Calculated properties

r2SCAN+rVV10 with HSE06 band edges predicts that monolayer PtTe2/NbS2 (remark: this method failed a lab check: a barrier's change between two contacts, against spectra) has an electron barrier of 0.999 eV and a hole barrier of -0.348 eV.
DFT-HSE06 gives triclinic K2SnSi6O15 (P-1) a theoretical least direct gap of 6.62 eV, a theoretical band gap with spin-orbit coupling of 6.31 eV and a theoretical least direct gap with spin-orbit coupling of 6.62 eV.
DFT-r2SCAN gives cubic LiCaN (P213) (no spin) a theoretical band gap of 2.29 eV.
r2SCAN+D4 predicts that trigonal SbSeBr (antimony selenobromide) (P-3m1) has a formation energy of -0.45 eV per atom.
DFT-r2SCAN gives C6H13FO5 (P21) a r2SCAN gap without the coupling of 6.01 eV.
DFT-r2SCAN gives monoclinic Hf3Mn2Ga4 (C2/m) an electrons per atom (filled shells, Hf 5d) of 3.1, a band centre from the Fermi level (filled shells, Hf 5d) of -2.44 eV, an electrons per atom (filled shells, Mn 3d) of 5.6, a band centre from the Fermi level (filled shells, Mn 3d) of -2.84 eV, an electrons per atom (filled shells, Ga 4s) of 1.1 and a band centre from the Fermi level (filled shells, Ga 4s) of -7.23 eV.
HSE06 with spin–orbit coupling gives electron carriers in monoclinic InGa2As3 (Cc) a Seebeck coefficient at 900 K (doping 1e+18 per cm³) of -280 μV/K and a Seebeck coefficient at 900 K (doping 1e+19 per cm³) of -126 μV/K.
DFT-r2SCAN gives tetragonal NaTbO2 (I41/amd) a rms displacement at 298 K (Na, c) of 0.197 Å, a rms displacement at 298 K (Na, perpendicular to c) of 0.081 Å, a rms displacement at 298 K (Tb, c) of 0.067 Å, a rms displacement at 298 K (Tb, perpendicular to c) of 0.066 Å, a rms displacement at 298 K (O, c) of 0.085 Å and a rms displacement at 298 K (O, perpendicular to c) of 0.075 Å.